crystal, space group, case, theory, remark, result
Ge1 Ti3 Zn2, P4/mmm, -, PET-OMat-S (machine-learned potential), -, lowest optical phonon at the zone centre (negative if imaginary) 93.97 cm⁻¹
Lu3Sb2S, P-3m1, -, DFT (PBEsol), -, lowest optical phonon at the zone centre (negative if imaginary) 72.63 cm⁻¹; resistivity from phonons at 300 K (in the basal plane) 28.41 μΩ cm; resistivity from phonons at 300 K (along c) 55.87 μΩ cm; electron-phonon coupling constant λ 0.334; electrons' mean free path at 300 K 7.828 nm
Mg2 Rb2 Sn1 Te4, C2/m, -, DFT (PBEsol), -, lowest optical phonon at the zone centre (negative if imaginary) 39.71 cm⁻¹; mean electronic relative permittivity 7.222; long-wavelength refractive index (mean over directions) 2.687
Ta1 Ti1 W2, Imm2, -, HSE06 hybrid DFT, -, lowest optical phonon at the zone centre (negative if imaginary) 135.6 cm⁻¹
Mg1 Ni3 S4, P-43m, +3% [001]/[110] shear strain, r2SCAN meta-GGA, -, lowest optical phonon at the zone centre (negative if imaginary) 98.19 cm⁻¹
Ni2 Ti1, Fd-3m, uniaxial strain ε = +0.8% along [001], EAM (force field), -, lowest optical phonon at the zone centre (negative if imaginary) 82.80 cm⁻¹
Cd2 Mg1 Se3, Cmc21, under biaxial strain of +2% in the (001) plane, r2SCAN meta-GGA, -, lowest optical phonon at the zone centre (negative if imaginary) 40.55 cm⁻¹
RbInSe, Cmcm, -1% uniaxial strain along [010], r2SCAN meta-GGA, "doubtful: differences from other cells or methods may come from unequal k-meshes, smearings or other settings", lowest optical phonon at the zone centre (negative if imaginary) 42.77 cm⁻¹
As2 B1 Ga1, R3m, at 2.5 GPa, HSE06 hybrid DFT, -, lowest optical phonon at the zone centre (negative if imaginary) 90.63 cm⁻¹
ordered Si0.5Ge0.5, P-6m2, under biaxial strain of -1.5% in the (10-10) plane, DFT (PBEsol), -, lowest optical phonon at the zone centre (negative if imaginary) 56.42 cm⁻¹
ScInAl2N4, C2/m, at 6 GPa, DFT (PBEsol), -, lowest optical phonon at the zone centre (negative if imaginary) 169.6 cm⁻¹; mean lattice thermal conductivity at 300 K 15.59 W/(m K); mean lattice thermal conductivity at 300 K with a single isotope of each element 15.60 W/(m K)
As2 Ba2 Cu1 Ni1, P-6m2, -, MACE-MPA-0 (machine-learned potential), -, lowest optical phonon at the zone centre (negative if imaginary) 69.95 cm⁻¹
ordered HfS0.5Se1.5, Pm, -, r2SCAN+D3(BJ), -, lowest optical phonon at the zone centre (negative if imaginary) 58.97 cm⁻¹
Al1 Se3 Sn1, P-31m, at the lattice parameters of InSnSe3, r2SCAN+D3(BJ), -, lowest optical phonon at the zone centre (negative if imaginary) 48.36 cm⁻¹
TiMoWAl, P4mm, -, DFT (PBEsol), -, lowest optical phonon at the zone centre (negative if imaginary) 177.3 cm⁻¹; resistivity from phonons at 300 K (in the basal plane) 21.77 μΩ cm; resistivity from phonons at 300 K (along c) 53.17 μΩ cm; electron-phonon coupling constant λ 0.228; electrons' mean free path at 300 K 6.665 nm
Ag1 La2 Rh2, P2/m, -, HSE06 hybrid DFT, -, lowest optical phonon at the zone centre (negative if imaginary) 42.00 cm⁻¹